Formula; Symmetry; Case; Method; Result
lanthanum tin sulfide La2SnS5; Pbam, no. 55; at 600 K; r2SCAN; "a-axis lattice thermal conductivity 0.81 W/(m K); phonon thermal conductivity along b 0.96 W/(m K); c-axis phonon thermal conductivity kph 1.7 W/(m K)"
SrCaMgBi2 intermetallic; Cmc2_1, no. 36; at 600 K; r²SCAN+rVV10; "κL 0.76 W/(m K); isotopically pure lattice thermal conductivity 0.76 W/(m K); lattice thermal conductivity at a grain size of 100 nm 0.60 W/(m K); phononic thermal diffusivity 0.60 mm²/s; isochoric volumetric heat capacity 1.26 MJ/(m³ K); heat-capacity-weighted mean anharmonic linewidth relative to frequency (%) 5.1"
CdBeSe2; I-42d; at 600 K; r2SCAN; "κL 3.2 W/(m K); isotopically pure lattice thermal conductivity 3.2 W/(m K); lattice thermal conductivity at a grain size of 100 nm 1.8 W/(m K); phononic thermal diffusivity 1.8 mm²/s; isochoric volumetric heat capacity 1.81 MJ/(m³ K); heat-capacity-weighted mean anharmonic linewidth relative to frequency (%) 2.3"
Y2Ge2O7; P4_32_12, no. 96; at 600 K; r2SCAN; "κL 2.5 W/(m K); isotopically pure lattice thermal conductivity 2.5 W/(m K); lattice thermal conductivity at a grain size of 100 nm 2.1 W/(m K); phononic thermal diffusivity 0.88 mm²/s; isochoric volumetric heat capacity 2.89 MJ/(m³ K); heat-capacity-weighted mean anharmonic linewidth relative to frequency (%) 4.2"
Cs4ZrO4; P21/c; at 300 K; r²SCAN+rVV10; "a-axis lattice thermal conductivity 0.55 W/(m K); phonon thermal conductivity along b 0.56 W/(m K); c-axis phonon thermal conductivity kph 0.65 W/(m K)"
ErMoO4F; P2_1/c, no. 14; at 300 K; r2SCAN; "κL 2.7 W/(m K); isotopically pure lattice thermal conductivity 2.7 W/(m K); lattice thermal conductivity at a grain size of 100 nm 2.0 W/(m K); phononic thermal diffusivity 1.2 mm²/s; isochoric volumetric heat capacity 2.33 MJ/(m³ K); heat-capacity-weighted mean anharmonic linewidth relative to frequency (%) 2.8"
lanthanum cobalt indium oxide La2CoInO6; P2_1/c, no. 14; at 300 K; r²SCAN+U; "κL 4.3 W/(m K); isotopically pure lattice thermal conductivity 4.3 W/(m K); lattice thermal conductivity at a grain size of 100 nm 2.9 W/(m K); phononic thermal diffusivity 1.6 mm²/s; isochoric volumetric heat capacity 2.67 MJ/(m³ K); heat-capacity-weighted mean anharmonic linewidth relative to frequency (%) 2.5"
barium yttrium oxide Ba2Y2O5; C2/m, no. 12; at 300 K; r2SCAN; "a-axis lattice thermal conductivity 4.8 W/(m K); phonon thermal conductivity along b 5.1 W/(m K); c-axis phonon thermal conductivity kph 3.6 W/(m K)"
strontium iron aluminum oxide Sr2FeAl3O8; P2_1, no. 4; at 300 K; r²SCAN+U; "κL 2.2 W/(m K); isotopically pure lattice thermal conductivity 2.2 W/(m K); lattice thermal conductivity at a grain size of 100 nm 1.7 W/(m K); phononic thermal diffusivity 1.0 mm²/s; isochoric volumetric heat capacity 2.13 MJ/(m³ K); heat-capacity-weighted mean anharmonic linewidth relative to frequency (%) 2.5"
Zn2GaSbO6; R3, no. 146; at 300 K; r2SCAN; "a-axis lattice thermal conductivity 6.8 W/(m K); phonon thermal conductivity along b 6.8 W/(m K); c-axis phonon thermal conductivity kph 7.4 W/(m K)"
ZrNBr; Pmmn, no. 59; at 600 K; r²SCAN+rVV10; "a-axis lattice thermal conductivity 5.8 W/(m K); phonon thermal conductivity along b 4.6 W/(m K); c-axis phonon thermal conductivity kph 0.43 W/(m K)"
YbI2; P-3m1; at 300 K; r²SCAN+rVV10; "a-axis lattice thermal conductivity 2.5 W/(m K); phonon thermal conductivity along b 2.5 W/(m K); c-axis phonon thermal conductivity kph 0.61 W/(m K)"